Formula; Symmetry; Method; Remark; Result
GdPtPO; P4/nmm; SevenNet-0 (machine-learned potential); doubtful: it relaxed to a cell whose proportions differ from the given one's by over 8%; "cell volume V 139.2 Å³; number of atoms in the cell 8"
Sn3Si2GeN8; Cm, no. 8; DFT (LDA); -; "conventional cell volume 298.6 Å³; number of formula units Z 2"
SnVSe4; P-3m1, no. 164; PBE+D3(BJ); -; "unit cell volume 134.3 Å³; number of atoms in the cell 6"
Mg23Y6; Fm-3m, no. 225; DFT-r2SCAN; -; "unit cell volume 2866 Å³; number of formula units Z 4"
MoW3GeSi7; I4mm, no. 107; SevenNet-0 (machine-learned potential); -; "unit cell volume 333.4 Å³; number of formula units Z 2"
BeCd3O4; I-42m, no. 121; DFT-r2SCAN; -; "conventional cell volume (16 atoms) 210.4 Å³; volume per atom 13.15 Å³"
In2ZnBaGe; Imm2, no. 44; PET-OMat-S (machine-learned potential); -; "unit cell volume (Z = 2) 271.7 Å³; volume per atom 27.17 Å³"
AlN; F-43m; DFT-PBEsol; -; cell volume (8 atoms) 83.82 Å³
Hf2CaBaO6; P4/mmm, no. 123; DFT-PBEsol; -; "unit cell volume 138.1 Å³; number of formula units Z 1; volume per atom 13.81 Å³"
KLiV2O6; C2/c; DFT-r2SCAN; -; unit cell volume (40 atoms) 553.2 Å³
Si4CSn2Ge; Cm, no. 8; DFT-r2SCAN; -; "unit cell volume 333.1 Å³; number of atoms in the cell 16"
Ga3ZnNi3; Ia-3d, no. 230; DFT-r2SCAN; -; "unit cell volume 1452 Å³; number of formula units Z 16"
SnSr3S; Pm-3m, no. 221; optB86b-vdW; -; "unit cell volume 176.5 Å³; number of formula units Z 1; volume per atom 35.31 Å³"
Sr24Sb7B8O24As; P-3m1, no. 164; r2SCANh; -; "unit cell volume 1335 Å³; number of atoms in the cell 64"
cubic BaTiO3; Pm-3m; rigid-ion Morse (force field); -; "volume of the conventional unit cell 64.12 Å³; number of formula units Z 1"
Li4Zn2Al4Si5; I-4; DFT-r2SCAN; -; volume of the unit cell (Z = 2) 514.5 Å³
ordered Al2Te1.5Se1.5; Cm, no. 8; DFT-r2SCAN; -; unit cell volume (20 atoms) 611.4 Å³
Fe2MnCa3O8; Pmn21, no. 31; DFT-r2SCAN; -; "cell volume V (Z = 4) 648.5 Å³; volume per atom 11.58 Å³"
Ir5TiSc4; P4/mmm, no. 123; DFT-r2SCAN; -; "unit cell volume 162.7 Å³; number of atoms in the cell 10"
ordered Ba0.5Sr0.5Po; P4/mmm, no. 123; PET-MAD-S 1.6 (machine-learned potential); -; "unit cell volume (4 atoms) 171.3 Å³; volume per atom 42.83 Å³"
Ga2AuRh4Fe; P4/mmm, no. 123; DFT (LDA); -; cell volume V (Z = 1) 107.8 Å³
InYN2; P4/mmm, no. 123; LAK; -; "unit cell volume 56.60 Å³; number of atoms in the cell 4; volume per atom 14.15 Å³"
Bi2Tl2BaSe2; R-3m, no. 166; r2SCAN+rVV10; -; unit cell volume (hexagonal axes, 21 atoms) 720.5 Å³
Cu3Au-type PbPd3; -; DFT-r2SCAN; -; "unit-cell volume 67.48 Å³; number of atoms in the cell 4; volume per atom 16.87 Å³"